Calculated properties

compound  symmetry  method  remark  result
scandium indium bismuth oxide (ScInBiO$_2$)  I4mm, no. 107  DFT-LDA  -  unit cell volume (Z = 2) 174.6 Å³
CuBS2  R3m  PET-OMat-S (machine-learned potential)  -  unit cell volume (hexagonal axes, 12 atoms) 177.1 Å³; volume per atom 14.76 Å³
wurtzite lanthanum mononitride  -  rSCAN  -  cell volume 87.20 Å³; number of atoms in the cell 4
intermetallic LiCa$_2$Ir$_3$  P6$_3$/mmc, no. 194  r²SCAN  -  cell volume V 214.1 Å³; number of formula units Z 2
Y2ScInN4  R3m  GGA-PBEsol  -  cell volume (hexagonal axes) 313.6 Å³; number of formula units Z 3
wurtzite beryllium monosulfide  P6$_3$mc, no. 186  r²SCAN  -  unit cell volume (Z = 2) 58.26 Å³; volume per atom 14.57 Å³
K8In11  R-3c  r²SCAN  -  unit cell volume (hexagonal axes) 4422 Å³; number of formula units Z 6; volume per atom 38.79 Å³
Ca$_5$Sn$_2$Ge$_2$Te$_3$  P4/mmm, no. 123  r²SCAN  -  conventional cell volume (12 atoms) 348.8 Å³
calcium zirconium lead oxide (Ca$_2$ZrPbO$_6$)  R3, no. 146  SevenNet-l3i5 (machine-learned potential)  -  conventional cell volume (hexagonal axes) 425.3 Å³; number of formula units Z 3; volume per atom 14.18 Å³
intermetallic NiZn$_2$Al  P6$_3$/mmc, no. 194  GGA-PBEsol  -  unit cell volume 107.9 Å³; number of formula units Z 2
nickel telluride (Ni$_7$Te$_3$)  I4/mmm, no. 139  r2SCAN+rVV10  -  cell volume V 576.0 Å³; number of formula units Z 4; volume per atom 14.40 Å³
hafnium zirconium titanium silicide (HfZrTi$_2$Si$_8$)  Cm, no. 8  PET-MAD-S 1.6 (machine-learned potential)  -  volume of the conventional unit cell 366.5 Å³; number of formula units Z 2
barium cobalt silver arsenide (Ba$_2$CoAgAs$_2$)  Pmm2, no. 25  GGA-PBEsol  -  cell volume 152.0 Å³; number of atoms in the cell 6; volume per atom 25.33 Å³
RbBrF2  R-3m  SevenNet-l3i5 (machine-learned potential)  doubtful: it relaxed to a cell whose proportions differ from the given one's by over 8%  cell volume (hexagonal axes, 12 atoms) 329.2 Å³
potassium hexabromohafnate (K$_2$HfBr$_6$)  P2$_1$/c, no. 14  r2SCAN+rVV10  -  cell volume (18 atoms) 576.4 Å³
Cs$_5$GeSbAs$_2$  Pnma, no. 62  HSE  -  conventional cell volume 1523 Å³; number of atoms in the cell 36
intermetallic Ta$_4$Cu$_2$Ni  Cmmm, no. 65  OFR2  -  cell volume V 206.8 Å³; number of formula units Z 2
intermetallic V$_4$W$_3$Mn  P4/mmm, no. 123  r2SCAN+rVV10  -  unit cell volume (Z = 1) 109.4 Å³
Sc$_3$Se$_2$S  Immm, no. 71  GGA-PBEsol  -  volume of the conventional unit cell (Z = 2) 226.6 Å³
intermetallic Rh$_7$Ga  Fm-3m, no. 225  GFN1-xTB (tight binding)  -  volume of the conventional unit cell (32 atoms) 435.0 Å³
rhenium gallium silicide (ReGaSi)  P4/nmm, no. 129  r2SCAN+rVV10  -  cell volume V 81.06 Å³; number of formula units Z 2
ordered In$_{0.75}$Ga$_{0.25}$Te$_{0.25}$Se$_{0.25}$S$_{0.5}$  Pm, no. 6  r²SCAN  doubtful: it relaxed to a cell whose proportions differ from the given one's by over 8%  volume of the conventional unit cell 223.9 Å³; number of atoms in the cell 8
RbNaCaH4  I4mm  GGA-PBEsol  -  volume of the unit cell 257.3 Å³; number of atoms in the cell 14
CoNiSn4  P4/mmm  AM05  -  cell volume V 115.6 Å³; number of atoms in the cell 6
lutetium gallium oxide (LuGaO$_3$)  R-3c, no. 167  WC  -  unit cell volume (hexagonal axes) 328.4 Å³; number of atoms in the cell 30
In$_2$Al$_2$PSb$_3$  P3m1, no. 156  rev-vdW-DF2  -  volume of the unit cell 241.7 Å³; number of formula units Z 1
intermetallic NbAg$_5$  P4/mmm, no. 123  HSE  -  conventional cell volume 105.2 Å³; number of formula units Z 1; volume per atom 17.53 Å³
CdZn$_4$Se$_3$Te$_2$  Cm, no. 8  SevenNet-0 (machine-learned potential)  -  unit cell volume 540.9 Å³; number of formula units Z 2; volume per atom 27.04 Å³
Co2Al5  P63/mmc  r2SCANh  -  unit cell volume 373.5 Å³; number of formula units Z 4
ordered Sc$_{0.8}$In$_{0.2}$N  I4/m, no. 87  r2SCAN+rVV10  -  unit-cell volume 231.1 Å³; number of atoms in the cell 20
CuPb2Sn2  Ccc2  GGA-PBEsol  -  volume of the conventional unit cell (Z = 4) 499.7 Å³
SbAl2NP2  I-4m2  GGA-PBE  -  unit cell volume (12 atoms) 225.4 Å³; volume per atom 18.78 Å³